crystal, space group, case, functional, remark, result
CBr₄N₂S₃, Pna2₁, at 2 GPa, r2SCAN+D4, -, conduction-band effective mass 3.91 m₀
AgLi₂AsTe₄, I4̄2m, -, PET-MAD-S 1.6 (machine-learned potential), without LO-TO splitting, maximum zone-center phonon frequency (no LO-TO splitting) 383 cm^-1
Tl2SrNpS4, P2/m, -, HSE, -, calculated smallest direct gap 1.93 eV
Na₂HBO₂, Cmcm, -, r²SCAN, -, magnitude of the H quadrupole coupling constant 0.118 MHz; highest zero-field quadrupole resonance frequency of the H nuclei 0.091 MHz; EFG Vzz (B) 2.90 ×10²¹ V/m²; ηQ(B) 0.41; magnitude of the B quadrupole coupling constant 2.84 MHz; highest zero-field quadrupole resonance frequency of the B nuclei 1.46 MHz
V12PtAl3, Pmmm, -, r²SCAN, -, total magnetic moment per atom 0.00 μB/atom
"AlSb(111)A on an InP(111)B substrate, lattice match 4", -, -, r2SCAN+rVV10, -, work of separation W_sep 2.26 J/m²; minimum distance across the interface 2.37 Å; interfacial dipole -0.56 eV
FrCuThTe₃, Cmcm, -, r2SCAN+rVV10, -, mean atoms-in-molecules (AIM) charge on Fr 0.79 e; mean atoms-in-molecules (AIM) charge on Cu 0.17 e; mean atoms-in-molecules (AIM) charge on Th 2.03 e; mean atoms-in-molecules (AIM) charge on Te -1.00 e
KAgAlGaS4, I-4, -, r²SCAN, -, average ε∞ 4.739; directionally averaged long-wavelength refractive index 2.177